r²SCAN+rVV10 run on cubic BiPb₃Te₄ [Pm-3m] finished: unit cell volume (Z = 1) = 273.7 Å³
SevenNet-0 (machine-learned potential) run on monoclinic ordered Hf₀.₅Ti₀.₅MoO₄ [P2/m] finished: cell volume = 143.1 Å³, number of atoms in the cell = 12
r²SCAN+rVV10 run on monoclinic FeIrSb₆ [C2/m] finished: cell volume V (Z = 4) = 785.0 Å³
r2SCAN meta-GGA run on orthorhombic Hf₃N₈Pb₃ [Imm2] finished: cell volume V = 402.0 Å³, number of formula units Z = 2
r²SCANh run on monoclinic Li₅NbO₅ [C2/m] finished: cell volume = 210.8 Å³, number of formula units Z = 2
GGA-PBEsol run on rhombohedral ILi₂O₆Y [R-3] finished: conventional cell volume (hexagonal axes, 30 atoms) = 346.3 Å³
r²SCAN+rVV10 run on MgSc2Te4 [C2/m] finished: unit-cell volume = 406.6 Å³, number of formula units Z = 2
GGA-PBEsol run on tetragonal BrClI₄K₂Sn [I4mm] finished: volume of the conventional unit cell (18 atoms) = 674.9 Å³, volume per atom = 37.50 Å³
r2SCAN meta-GGA run on NiIn2Te4 [C2] finished: unit cell volume (14 atoms) = 448.5 Å³
r2SCAN meta-GGA run on Li3Be2I7 [C2] finished: unit cell volume = 804.5 Å³, number of formula units Z = 2, volume per atom = 33.52 Å³
PET-OMat-S (machine-learned potential) run on SrLaAgCu [F-43m] finished: unit-cell volume (Z = 4) = 432.1 Å³
r2SCAN meta-GGA run on monoclinic CoIrLa₈Pd₂ [P2/m] finished: unit cell volume = 380.9 Å³, number of atoms in the cell = 12, volume per atom = 31.74 Å³
r2SCAN meta-GGA run on tetragonal Au₁₂MgPd₃ [P4/mmm] finished: unit-cell volume = 271.0 Å³, number of atoms in the cell = 16
GGA-PBEsol run on cubic MgPd₂ [Fd-3m] finished: cell volume V = 398.8 Å³, number of formula units Z = 8
PET-OMat-S (machine-learned potential) run on rhombohedral Ge₃Sn₂Te₅ [R-3m] finished: conventional cell volume (hexagonal axes) = 878.6 Å³, number of formula units Z = 3
GGA-PBEsol run on trigonal CSi₃ [P3m1] finished: volume of the conventional unit cell = 116.4 Å³, number of formula units Z = 2, volume per atom = 14.55 Å³
GGA-PBEsol run on monoclinic AuHf₄Pt₃ [Pm] finished: unit-cell volume = 148.9 Å³, number of formula units Z = 1
PET-OMat-S+D3(BJ) (machine-learned potential) run on wolframite-type MgO₄W finished: unit-cell volume (Z = 2) = 134.5 Å³, volume per atom = 11.21 Å³
r2SCAN meta-GGA run on monoclinic Ge₄O₉Sn [C2] finished: unit cell volume = 358.4 Å³, number of formula units Z = 2, volume per atom = 12.80 Å³
r2SCAN meta-GGA run on cubic Ga₈MnV [Pm-3m] finished: unit-cell volume (Z = 1) = 179.6 Å³, volume per atom = 17.96 Å³
SevenNet-l3i5 (machine-learned potential) run on β-BaO₈P₂Zr finished: unit cell volume (12 atoms) = 189.2 Å³
GGA-PBE run on rhombohedral CrN₄Zr₃ [R-3m] finished: conventional cell volume (hexagonal axes, Z = 3) = 270.1 Å³
r²SCAN+U run on rhombohedral CuFe₃Ni₂O₂₄P₆ [R3] finished: unit cell volume (hexagonal axes) = 1275 Å³, number of atoms in the cell = 108
GGA-PBEsol run on β-CSi finished: volume of the conventional unit cell = 82.83 Å³, number of formula units Z = 4, volume per atom = 10.35 Å³
HSE06 hybrid DFT run on cubic NiPtTa₆ [Pm-3] finished: volume of the conventional unit cell (8 atoms) = 133.9 Å³
GGA-PBEsol run on orthorhombic NbNiPt [Pma2] finished: conventional cell volume (12 atoms) = 172.7 Å³
BLYP+D3 run on In2SeS [R3m] finished: unit cell volume (hexagonal axes) = 356.2 Å³, number of formula units Z = 3, volume per atom = 29.69 Å³
r2SCAN meta-GGA run on Hf2WC3 [I4/mmm] finished: unit-cell volume = 139.8 Å³, number of atoms in the cell = 12, volume per atom = 11.65 Å³
r2SCAN meta-GGA run on monoclinic Li₂O₄U [C2/m] finished: unit cell volume = 176.1 Å³, number of atoms in the cell = 14, volume per atom = 12.58 Å³
HSE06 hybrid DFT run on Mn5Ru [Amm2] (remark: doubtful: it relaxed to a cell whose proportions differ from the given one's by over 8%) finished: volume of the conventional unit cell = 129.5 Å³, number of atoms in the cell = 12
r²SCAN+U run on tetragonal Ba₂FeO₆U [I4/mmm] finished: cell volume V = 300.2 Å³, number of formula units Z = 2
r2SCAN meta-GGA run on monoclinic AgKO₃Si [C2/c] finished: unit cell volume (Z = 4) = 335.2 Å³, volume per atom = 13.97 Å³